Calculated properties

GFN1-xTB (tight binding) predicts that monoclinic CNTi2 (space group Cm, No. 8) has a volume of the unit cell of 228.7 Å³ and a number of formula units Z of 6.
r2SCAN gives orthorhombic Hg3MgS3Te (space group Pmn2_1, No. 31) a conventional cell volume of 437.7 Å³ and a number of formula units Z of 2.
r2SCAN gives monoclinic cesium tin bismuth arsenide Cs2SnBiAs (space group C2/m, No. 12) a cell volume of 906.4 Å³, a number of formula units Z of 4 and a volume per atom of 45.32 Å³.
r2SCAN+rVV10 gives trigonal NaO6SbTe (space group P321, No. 150) a unit-cell volume of 324.3 Å³ and a number of formula units Z of 3.
r2SCAN+rVV10 gives Ge2TeS (space group R3m) a unit cell volume (hexagonal axes, 12 atoms) of 285.2 Å³.
PBEsol predicts that tetragonal Er-Ti-Ga compound ErTi2Ga4 (space group I4/mmm, No. 139) has a volume of the unit cell of 239.3 Å³ and a number of atoms in the cell of 14.
PBEsol gives Zr2Si (space group I4/mcm) a cell volume V of 226.2 Å³ and a number of atoms in the cell of 12.
PET-OMat-S (machine-learned potential) predicts that tetragonal AsB4P2Sb (space group P-4m2, No. 115) has a unit cell volume (8 atoms) of 110.4 Å³ and a volume per atom of 13.80 Å³.
r2SCAN predicts that tetragonal Sm-Pt-In compound Sm5Pt2In (space group I4/mcm, No. 140) has a unit cell volume (32 atoms) of 874.6 Å³.
HSE06 gives orthorhombic Al3GaP3Sb (space group Amm2, No. 38) a unit cell volume of 358.4 Å³, a number of atoms in the cell of 16 and a volume per atom of 22.40 Å³.
r2SCAN gives cubic magnesium tin nitride Mg3SnN (space group Pm-3m, No. 221) a unit cell volume (Z = 1) of 82.85 Å³ and a volume per atom of 16.57 Å³.
MACE-MPA-0 (machine-learned potential) predicts that hexagonal indium oxide In3O (space group P6_322, No. 182) has a cell volume (8 atoms) of 179.8 Å³ and a volume per atom of 22.48 Å³.
r2SCAN predicts that monoclinic AsGeOs2S2 (space group Cm, No. 8) has a cell volume V (24 atoms) of 392.6 Å³ and a volume per atom of 16.36 Å³.
revPBE gives CoNiGeSi (space group P21/m) a unit cell volume (Z = 2) of 103.6 Å³ and a volume per atom of 12.95 Å³.
SevenNet-0+D3(BJ) (machine-learned potential) gives monoclinic N2OSiSn (space group Cc, No. 9) a unit cell volume of 302.3 Å³, a number of atoms in the cell of 20 and a volume per atom of 15.12 Å³.
r2SCAN predicts that cubic Hf-Co compound HfCo2 (space group Fd-3m, No. 227) (remark: doubtful) has a unit cell volume (24 atoms) of 325.4 Å³.
PBEsol predicts that tetragonal niobium nitride Nb2N (space group P4_2/mnm, No. 136) has a conventional cell volume of 80.48 Å³ and a number of formula units Z of 2.
r2SCAN+rVV10 predicts that triclinic C16H12O5 (space group P-1, No. 2) has a cell volume (Z = 2) of 577.5 Å³.
r2SCAN+rVV10 gives Ti2S3 (space group C2/m) a unit cell volume (40 atoms) of 690.8 Å³.
PET-MAD-S 1.6 (machine-learned potential) gives cubic ordered SnSe0.25S0.75 (space group Pm-3m, No. 221) a volume of the unit cell of 203.5 Å³ and a number of atoms in the cell of 8.
SevenNet-l3i5 (machine-learned potential) gives Mn3CuF8 (space group P2/m) a unit cell volume of 157.6 Å³ and a number of formula units Z of 1.
MS0 predicts that rhombohedral OPZr3 (space group R-3, No. 148) has a unit-cell volume (hexagonal axes, Z = 6) of 521.5 Å³.
rev-vdW-DF2 gives triclinic AgI3O9Pd (space group P-1, No. 2) a conventional cell volume of 430.9 Å³, a number of atoms in the cell of 28 and a volume per atom of 15.39 Å³.
PBEsol gives tetragonal gallium aluminum phosphide GaAlP2 (space group P-4m2, No. 115) a unit-cell volume of 81.19 Å³ and a number of formula units Z of 1.
r2SCAN predicts that hexagonal Au-Sn-Bi compound Au2SnBi (space group P-6m2, No. 187) has a cell volume (4 atoms) of 98.19 Å³.
PBEsol gives YSc8 (space group I4/mmm) a unit cell volume of 438.2 Å³ and a number of formula units Z of 2.
PET-OMat-S+D3(BJ) (machine-learned potential) predicts that rhombohedral AlB4N5 (space group R3m, No. 160) has a cell volume V (hexagonal axes, 30 atoms) of 202.0 Å³.
GFN1-xTB (tight binding) gives B8 BeSe a volume of the unit cell (Z = 2) of 60.55 Å³.
r2SCAN gives Al5Si (space group Cmmm) a unit cell volume (12 atoms) of 185.4 Å³ and a volume per atom of 15.45 Å³.
PBEsol gives Pb2GaNbO6 (space group P4/mmm) a conventional cell volume (10 atoms) of 125.2 Å³.
SevenNet-l3i5 (machine-learned potential) predicts that AlC2Zr3 MAX phase has a unit cell volume (12 atoms) of 193.2 Å³.
r2SCAN predicts that orthorhombic Mn-Rh-In compound MnRh3In2 (space group Cmmm, No. 65) has a volume of the unit cell of 375.8 Å³, a number of atoms in the cell of 24 and a volume per atom of 15.66 Å³.